Calculated properties

Formula & Symmetry & Theory & Remark & Result \\
\hline
TaMoMn2 & Fm-3m & r2SCAN & - & unit cell volume 217.6 Å³; number of formula units Z 4 \\
ScNaSe2 & R3m & optB88-vdW & - & unit cell volume (hexagonal axes) 309.7 Å³; number of formula units Z 3; volume per atom 25.81 Å³ \\
CsSnFBr2 & P2_1/m & MACE-MPA-0 (machine-learned potential) & - & unit cell volume 333.9 Å³; number of atoms in the cell 10 \\
Sr2MgGe2O7 & C2/c & r2SCAN & - & unit cell volume (48 atoms) 629.8 Å³ \\
Sr2IrBiN & P4/mmm & r²SCAN+rVV10 & - & unit cell volume 122.6 Å³; number of atoms in the cell 5 \\
In4BAs3Sb2 & R3m & PBEsol & - & unit cell volume (hexagonal axes, Z = 3) 831.9 Å³; volume per atom 27.73 Å³ \\
KCuCl2 & P4/mmm & SevenNet-l3i5 (machine-learned potential) & - & unit cell volume 96.63 Å³; number of formula units Z 1 \\
K3TmSb2O6 & P-3m1 & r2SCAN & - & unit cell volume (12 atoms) 220.1 Å³ \\
Co2Zn2Si & P-3m1 & r2SCAN & - & unit cell volume 63.45 Å³; number of formula units Z 1; volume per atom 12.69 Å³ \\
La6GeSe2S3 & C2/m & r²SCAN+rVV10 & - & unit cell volume 651.1 Å³; number of formula units Z 2 \\
Li2PdAl & F-43m & PBEsol & - & unit cell volume (16 atoms) 220.0 Å³ \\
LuScIn4S8 & C2/m & SG4 & - & unit cell volume (Z = 2) 653.2 Å³ \\
rock-salt TiN & Fm-3m & HSE06 & - & unit cell volume (Z = 4) 74.24 Å³; volume per atom 9.280 Å³ \\
LiZnGaAs2 & I2_12_12_1 & r²SCAN+rVV10 & - & unit cell volume (20 atoms) 384.2 Å³ \\
Al2O3 & Pnma & PBEsol & doubtful: two programs disagree under PBEsol & unit cell volume (20 atoms) 219.8 Å³ \\
Cs2Si2S5 & R3 & r²SCAN+rVV10 & - & unit cell volume (hexagonal axes) 1709 Å³; number of atoms in the cell 54 \\
Pr4Mn3GeO12 & P2_1 & r²SCAN+U & - & unit cell volume (40 atoms) 487.2 Å³ \\
LiAg2SbSe4 & P-42m & r2SCAN & - & unit cell volume 277.7 Å³; number of formula units Z 1 \\
CaTiIr2Al & I-4m2 & r2SCAN & - & unit cell volume 186.2 Å³; number of formula units Z 2; volume per atom 18.62 Å³ \\
K2TiMoO6 & Amm2 & r2SCAN & - & unit cell volume (20 atoms) 255.5 Å³ \\
Cd2HgZnSe4 & Cm & Stillinger-Weber (force field) & - & unit cell volume 423.7 Å³; number of formula units Z 2 \\
Ba2Cu2ThTe5 & C2/m & r²SCAN+rVV10 & - & unit cell volume 631.0 Å³; number of formula units Z 2 \\
GaAl3Sb2As2 & Pm & PET-OMat-S (machine-learned potential) & - & unit cell volume 214.2 Å³; number of formula units Z 1 \\
LaSbAs & P-6m2 & r2SCAN & - & unit cell volume (3 atoms) 83.12 Å³ \\